First-principles data

Q: What does DFT-r2SCAN give for Ti8WGa2 (C2/m)?
A: The unit cell volume is 363.0 Å³ and the number of atoms in the cell is 22.

Q: What does TPSS give for the hafnium molybdenum antimonide Hf2MoSb (No. 123)?
A: The conventional cell volume is 78.52 Å³ and the number of formula units Z is 1.

Q: What does DFT-r2SCAN give for Mg2AlO2(BO3) (No. 10)?
A: The unit cell volume (18 atoms) is 165.4 Å³.

Task: estimate the DFT-r2SCAN result for Ir21B6Sn2 (No. 225).
Answer: cell volume (Z = 4) 1519 Å³ and volume per atom 13.10 Å³